Calculated properties

## Pu2SiO5 (C2/c)
r2SCAN+U results
nearest-neighbour Si–O distance: 1.62 Å
nearest-neighbour Pu–O distance: 2.31 Å

## C30H16CuN6O2 (P-1)
r2SCAN+rVV10 results
nearest-neighbour C–H distance: 1.08 Å
nearest-neighbour C–N distance: 1.16 Å
nearest-neighbour C–O distance: 1.30 Å
dNN(C–C): 1.36 Å
nearest-neighbour Cu–N distance: 1.93 Å

## Ag2CuF4 (C2/m)
DFT (r2SCAN) results
nearest-neighbour Cu–F distance: 1.87 Å
nearest-neighbour Ag–F distance: 2.34 Å

## MgRuCuSn (F-43m)
DFT (r2SCAN) results
nearest-neighbour Mg–Cu distance: 2.73 Å
nearest-neighbour Mg–Ru distance: 2.73 Å
nearest-neighbour Ru–Sn distance: 2.73 Å

## Cs5ScO4 (Pmmn)
r2SCAN+rVV10 results
nearest-neighbour Sc–O distance: 2.01 Å
nearest-neighbour Cs–O distance: 2.80 Å

## FeVF6 (R-3)
r2SCAN+U results
nearest-neighbour V–F distance: 1.93 Å
nearest-neighbour Fe–F distance: 1.94 Å

## Rb5CuO2Te (P4/mmm)
r2SCAN+rVV10 results
nearest-neighbour Cu–O distance: 1.78 Å
nearest-neighbour Rb–O distance: 2.79 Å
nearest-neighbour Rb–Te distance: 3.74 Å

## Mg3Rh3Si8 (F-43m)
DFT (r2SCAN) results
nearest-neighbour Rh–Si distance: 2.40 Å
nearest-neighbour Mg–Rh distance: 2.83 Å
nearest-neighbour Mg–Si distance: 2.93 Å

## GdICl2 (C2/m)
r2SCAN+rVV10 results
nearest-neighbour Gd–Cl distance: 2.67 Å
nearest-neighbour Gd–I distance: 3.05 Å

## Pt5CdSb (P4/mmm)
DFT (r2SCAN) results
nearest-neighbour Pt–Sb distance: 2.68 Å
nearest-neighbour Pt–Cd distance: 2.82 Å

## Cu2InGaTe2Se2 (C2)
r2SCAN+rVV10 results
nearest-neighbour Cu–Se distance: 2.41 Å
nearest-neighbour Ga–Se distance: 2.47 Å
nearest-neighbour Cu–Te distance: 2.55 Å
nearest-neighbour In–Se distance: 2.63 Å

## Pu2N2F (C2/m)
DFT (r2SCAN) results
nearest-neighbour Pu–N distance: 2.24 Å
nearest-neighbour Pu–F distance: 2.66 Å

## Sr3Zn2Sn7 (Cmmm)
DFT (r2SCAN) results
nearest-neighbour Zn–Sn distance: 2.61 Å
nearest-neighbour Sr–Sn distance: 3.40 Å

## CsInSb (C2/m)
r2SCAN+rVV10 results
nearest-neighbour In–Sb distance: 2.93 Å
nearest-neighbour Cs–Sb distance: 3.61 Å

## Pt5Zn4Ga (P4/mmm)
DFT (r2SCAN) results
nearest-neighbour Pt–Zn distance: 2.65 Å
nearest-neighbour Pt–Ga distance: 2.66 Å

## CdSeO3·H2O (Pnma)
r2SCAN+rVV10 results
nearest-neighbour H–O distance: 0.98 Å
nearest-neighbour Se–O distance: 1.66 Å
nearest-neighbour Cd–O distance: 2.25 Å

## RbKI2 (R-3m)
r2SCAN+rVV10 results
nearest-neighbour K–I distance: 3.52 Å
nearest-neighbour Rb–I distance: 3.64 Å

## GeRuS (Pmn21)
DFT (r2SCAN) results
nearest-neighbour Ru–S distance: 2.32 Å
nearest-neighbour Ge–Ru distance: 2.38 Å

## SrGa2PaI8 (P2/m)
r2SCAN+rVV10 results
nearest-neighbour Pa–I distance: 2.99 Å
nearest-neighbour Ga–I distance: 3.06 Å
nearest-neighbour Sr–I distance: 3.23 Å

## PdPt6Ge (Fmmm)
DFT (r2SCAN) results
nearest-neighbour Pd–Pt distance: 2.73 Å
nearest-neighbour Pt–Ge distance: 2.73 Å
dNN(Pt–Pt): 2.74 Å

## Cs3Pm3PaS8 (R-3m)
r2SCAN+rVV10 results
nearest-neighbour Pa–S distance: 2.75 Å
nearest-neighbour Pm–S distance: 2.82 Å
nearest-neighbour Cs–S distance: 3.50 Å

## SrGaMoO5 (C2/c)
r2SCAN+U results
nearest-neighbour Ga–O distance: 1.83 Å
nearest-neighbour Mo–O distance: 1.93 Å
nearest-neighbour Sr–O distance: 2.48 Å

## Sr2Ir3AuGa4 (P-4m2)
DFT (r2SCAN) results
nearest-neighbour Ir–Ga distance: 2.50 Å
nearest-neighbour Au–Ga distance: 2.57 Å
nearest-neighbour Sr–Ga distance: 3.29 Å

## Nd2Zn3Ge6 (Cmcm)
DFT (r2SCAN) results
dNN(Ge–Ge): 2.47 Å
nearest-neighbour Zn–Ge distance: 2.51 Å
nearest-neighbour Nd–Ge distance: 3.11 Å

## NaLi3Np2S6 (C2/m)
DFT (r2SCAN) results
nearest-neighbour Np–S distance: 2.54 Å
nearest-neighbour Li–S distance: 2.59 Å
nearest-neighbour Na–S distance: 2.81 Å

## hexagonal YGaO3 (P63cm)
DFT (r2SCAN) results
nearest-neighbour Ga–O distance: 1.88 Å
nearest-neighbour Y–O distance: 2.26 Å

## CaNi2In2 (C2/m)
DFT (r2SCAN) results
dNN(Ni–Ni): 2.39 Å
nearest-neighbour Ni–In distance: 2.62 Å
nearest-neighbour Ca–Ni distance: 2.91 Å

## C6H8CdN10S2 (P21/c)
r2SCAN+rVV10 results
nearest-neighbour N–H distance: 1.02 Å
nearest-neighbour C–H distance: 1.08 Å
nearest-neighbour C–N distance: 1.18 Å
nearest-neighbour C–S distance: 1.63 Å
nearest-neighbour Cd–N distance: 2.28 Å

## AuGa5Te8 (C2)
r2SCAN+rVV10 results
nearest-neighbour Ga–Te distance: 2.58 Å
nearest-neighbour Au–Te distance: 2.70 Å

## Sr3BiAs (Pmmn)
r2SCAN+rVV10 results
nearest-neighbour Sr–As distance: 3.14 Å
nearest-neighbour Sr–Bi distance: 3.25 Å

## VPd2Pt (P4/mmm)
DFT (r2SCAN) results
dNN(Pd–Pd): 2.73 Å
nearest-neighbour V–Pt distance: 2.73 Å

## SrRhPt (Imma)
DFT (r2SCAN) results
dNN(Rh–Rh): 2.73 Å
dNN(Pt–Pt): 2.74 Å
nearest-neighbour Sr–Pt distance: 3.20 Å